Calculated properties

According to GFN1-xTB (tight binding), ordered PbS0.25Se0.5Te0.25 [R3m] (at a pressure of 4 GPa) (remark: without LO-TO splitting) has a highest zone-center phonon of 277 cm⁻¹.
At the r2SCAN shifted to the HSE06 gap level, BaY2ZnO5 [Pnma] shows an onset of direct absorption at 1 per μm of 5.38 eV, a calculated onset above band gap of 0.67 eV, an onset of direct absorption at 10 per μm of 6.07 eV, a direct absorption at 589 nm of 0.00 per μm and an efficiency of an ideal solar cell 0.5 μm thick by direct absorption of 0.0 %.
At the r2SCAN+rVV10 with HSE06 band edges level, tetragonal CuAl2(110) on top of tetragonal CaHI(001) (remark: this method failed a lab check: a barrier's change between two metals on one substrate) shows an electron barrier of 1.02 eV and a hole barrier of 2.90 eV.
According to DFT (r2SCAN), weberite-type Y3TaO7 [C222_1] has a formation energy of -3.71 eV per atom.
According to DFT (r2SCAN), ordered Mg0.25Zn0.5Hg0.25Se0.25Te0.75 [Pm] has a longitudinal speed of sound in a polycrystal of 3.548 km/s, a transverse speed of sound in a polycrystal of 1.836 km/s and an elastic Debye temperature of 197.8 K.
At the hybrid DFT (HSE06) level, Ba8P4OF2 [I4/mmm] shows a calculated band gap of 1.27 eV.
At the mBEEF level, WZnO2 [R-3m] (remark: doubtful: it includes the strain energy of another functional's geometry) shows a formation energy of -1.17 eV per atom.
According to DFT (r2SCAN), hexagonal yttrium sesquioxide [P-3m1] has a rms displacement along one axis at 0 K (Y) of 0.035 Å and a rms displacement along one axis at 0 K (O) of 0.058 Å.
According to DFT (r2SCAN), RhNiMg2 [P4/mmm] (remark: without LO-TO splitting) has a highest zone-center phonon of 344 cm⁻¹.
At the DFT (r2SCAN) level, TiCu2Au [F-43m] shows a mean Bader charge (Ti) of 1.53 e, a mean Bader charge (Cu) of -0.16 e and a mean Bader charge (Au) of -1.21 e.
At the hybrid DFT (HSE06) level, a Pt_i center in a-O-Hf (33.3 at.% Hf, balance O) (average over sites) (remark: this method failed its lab check; a learned potential made the glass) shows a transition level above valence band (+2/0) of 2.59 eV and a transition level below conduction band (+2/0) of 3.03 eV.
According to hybrid DFT (HSE06), a Te_Zn center in ordered ZnTe0.5Se0.5 [I-42d] has a transition level above valence band (+2/+1) of 0.28 eV, a transition level below conduction band (+2/+1) of 2.01 eV, a transition level above valence band (+1/0) of 0.70 eV, a transition level below conduction band (+1/0) of 1.58 eV, a transition level above valence band (0/-1) of 1.68 eV and a transition level below conduction band (0/-1) of 0.61 eV.
At the DFT (r2SCAN) level, NaRhF5 [C2/c] shows an electron density of states mass of 23 m_e, an effective density of conduction states at 300 K of 2.8e+21 per cm³, a distance to the next conduction band of its spin of 0.57 eV, a hole mass of 9.3 m_e, a hole density of states mass of 19 m_e and an effective density of valence states at 300 K of 2.1e+21 per cm³.
At the DFT (r2SCAN) level, SrYPd4 [F-43m] shows a colour CIELAB (L*) of 78, a colour CIELAB (a*) of 3, a colour CIELAB (b*) of 1 and a colour CIELAB (C*) of 4.
At the DFT (r2SCAN) level, K3Li2HgF9 [P-3m1] shows a magnetic moment of 0.00 μB per atom.
According to DFT (r2SCAN), Y4CoSi2 [P-6] has a magnetic moment of 0.16 μB per atom.